Compound & Space group & Method & Remark & Formation energy [eV/atom] & expt. \\
\hline
cubic SrMn$_{7}$O$_{12}$ & - & r2SCAN & - & -2.2 & - \\
NbFe$_{6}$Ge$_{6}$ & No. 191 & r2SCAN & - & -0.1 & - \\
ordered BaAl$_{1.5}$Ga$_{0.5}$O$_{4}$ & No. 143 & HSE06 & - & -2.9 & - \\
Ba$_{3}$HfZr$_{2}$Sb$_{6}$ & No. 12 & HSE06 & - & -1.0 & - \\
YZrRu$_{4}$ & No. 216 & r2SCAN & - & -0.3 & - \\
Cu$_{2}$AgSb & No. 123 & r2SCAN & - & 0.2 & - \\
RaCrN$_{3}$ & No. 11 & r2SCAN & - & -0.7 & - \\
NbMo$_{14}$Al & No. 65 & r2SCAN & - & 0.0 & - \\
ZrNi$_{4}$Ga & No. 216 & r²SCAN+rVV10 & - & -0.4 & - \\
O3-lithium titanium disulfide & - & r2SCAN & - & -1.6 & - \\
Cu$_{2}$S (copper(I) sulfide) & No. 224 & HSE06 & - & -0.3 & Cu2S (orthorhombic): formation enthalpy = -0.275 eV/atom (298 K) \\
Sr$_{6}$CaAl$_{4}$O$_{12}$Te & No. 123 & r2SCAN & - & -3.1 & - \\
nevskite (bismuth monoselenide) & - & r²SCAN+D4 & - & -0.4 & formation enthalpy = -44 kJ/mol (298.15 K, solution calorimetry) \\
Ti3NiRhIrGa3 & P-6 & r2SCAN & - & -0.8 & - \\
ordered ZrSI$_{0.5}$Br$_{0.5}$ & No. 25 & r²SCAN+rVV10 & - & -1.7 & - \\
Na$_{8}$PbSi$_{6}$O$_{18}$ & No. 166 & r2SCAN & - & -2.5 & - \\
V$_{4}$Rh$_{4}$Co & No. 139 & MACE-MPA-0 (machine-learned potential) & - & -0.3 & - \\
Rb$_{2}$AcUTe$_{4}$ & No. 10 & r²SCAN+rVV10 & - & -1.5 & - \\
Sr$_{2}$AuAl & No. 38 & mBEEF & - & -0.6 & - \\
Ta2Au3 & P4/nmm & MACE-MPA-0 (machine-learned potential) & - & 0.0 & - \\
Zr$_{3}$NiSb$_{7}$ & No. 62 & r2SCAN & - & -0.6 & - \\
ScPd$_{2}$AgGa$_{2}$ & No. 164 & OFR2 & doubtful: it includes the strain energy of another functional's geometry & -0.6 & - \\
Ag$_{2}$ZnSnS$_{4}$ (silver zinc tin sulfide) & No. 82 & r2SCAN & - & -0.5 & - \\
Ba$_{2}$RuH$_{6}$ & No. 225 & PET-OMat-S (machine-learned potential) & - & -0.6 & - \\
LiMg2AlO4 & Cmmm & r²SCAN+rVV10 & - & -3.0 & - \\
BaHI (barium hydride iodide) & No. 129 & r2SCAN & - & -1.5 & - \\
Mg$_{6}$IrIn$_{2}$ & No. 189 & r2SCAN & - & -0.2 & - \\
PtSe$_{6}$Br$_{2}$ & No. 2 & rVV10 & - & -0.2 & - \\
NiRuAl3 & Cmcm & r2SCAN & - & -0.6 & - \\
Rb$_{2}$KPaCl$_{8}$ & No. 10 & r²SCAN+rVV10 & - & -2.2 & - \\
c-sodium thiophosphate & - & r²SCAN+rVV10 & - & -1.1 & - \\
RuNbO$_{4}$ & No. 113 & SevenNet-0 (machine-learned potential) & - & -1.8 & - \\